According to AM05, BaPdHgIn (space group R3m) has a unit-cell volume (hexagonal axes) of 337.3 Å³ and a number of formula units Z of 3. According to optB88-vdW, monoclinic FeCoO4 (space group P2/m) has a unit-cell volume (Z = 1) of 59.58 Å³. According to r²SCAN, LuCo4Si2 (space group P42/mnm) has a unit-cell volume of 181.2 Å³ and a number of formula units Z of 2. According to r²SCAN, monoclinic Ce2Ni5B4 (space group C2/m) has a unit-cell volume (Z = 2) of 268.4 Å³ and a volume per atom of 12.20 Å³. According to MACE-MPA-0 (machine-learned potential), Ga3PSb2 (space group Imm2) has a unit-cell volume of 316.0 Å³, a number of formula units Z of 2 and a volume per atom of 26.33 Å³. According to PET-MAD-S 1.6 (machine-learned potential), hexagonal Hf7Nb2 (space group P-6m2) has a unit-cell volume (Z = 1) of 190.0 Å³ and a volume per atom of 21.11 Å³. At the r2SCAN+rVV10 level, trigonal Sr2Bi2S5 (space group P-3m1) shows a unit-cell volume (Z = 1) of 239.7 Å³. According to PBE+D3, hexagonal AgBi2 (space group P6/mmm) has a unit-cell volume of 83.83 Å³, a number of formula units Z of 1 and a volume per atom of 27.94 Å³. According to SG4, rhombohedral YPdAu4 (space group R3m) has a unit-cell volume (hexagonal axes, Z = 3) of 330.7 Å³ and a volume per atom of 18.37 Å³. At the GGA-PBEsol level, orthorhombic RbCsAu4AsP (space group F222) shows a unit-cell volume (32 atoms) of 1036 Å³. At the TM level, monoclinic Cs2CaSnO4 (space group P2/m) shows a unit-cell volume (Z = 1) of 140.2 Å³. According to HSE, monoclinic GaAl3N3As (space group Cm) has a unit-cell volume of 212.0 Å³, a number of formula units Z of 2 and a volume per atom of 13.25 Å³. According to GFN1-xTB (tight binding), trigonal In5GaN6 (space group P31m) has a unit-cell volume (12 atoms) of 198.2 Å³. At the r2SCAN+rVV10 level, rhombohedral Rb3Mo2Br9 (space group R3m) shows a unit-cell volume (hexagonal axes, Z = 3) of 1298 Å³. At the GGA-PBEsol level, tetragonal TlGaTe2 (space group I4/mcm) shows a unit-cell volume (16 atoms) of 471.5 Å³. According to MACE-MPA-0 (machine-learned potential), monoclinic Pb2SSe (space group C2/m) has a unit-cell volume of 459.9 Å³ and a number of atoms in the cell of 16.